Task: estimate the r2SCAN+rVV10 result for Na2Pb3HfSe6 (space group No. 12).
Answer: unit cell volume (24 atoms) 630.5 Å³ and volume per atom 26.27 Å³

Task: estimate the HSE12s result for Sc3Rh3Fe2CoCd3 (space group No. 44) (remark: doubtful: it relaxed to a cell whose proportions differ from the given one's by over 8%).
Answer: unit cell volume 408.2 Å³, number of formula units Z 2 and volume per atom 17.01 Å³